Calculated properties

[r2SCAN with spin–orbit coupling] In5Br4Cl [R-3m]: r2SCAN-calculated gap including spin-orbit effects = 1.20 eV
[r2SCAN with spin–orbit coupling] ScRhSi2 [Pnma] (remark: The undoped crystal's own electrons and holes change the coefficient by 10 μV/K or more up to 10²¹ per cm³ at 300 K, up to 10²¹ at 600 K and up to 10²¹ at 900 K, and the second set's often at heavier doping and lower temperature too. Those values hang on the overlap, and on giving electrons and holes the same relaxation time. HSE06 gives these bands no gap): S (undoped, 300 K) = 2 μV/K, S (undoped, 600 K) = 6 μV/K, S (undoped, 900 K) = 9 μV/K
[r2SCAN] cubic NiIr2S4 [Fd-3m]: volume scaling exponent of the magnetic moment = 6.88, hydrostatic bulk modulus = 96.4 GPa
[r2SCAN with spin–orbit coupling] tetragonal Be2GeSiN4 [I-4], free holes: maximum S²σ/τ at 300 K = 28 ×10¹⁰ W/(m K² s), maximum S²σ/τ at 600 K = 76 ×10¹⁰ W/(m K² s), maximum S²σ/τ at 900 K = 120 ×10¹⁰ W/(m K² s)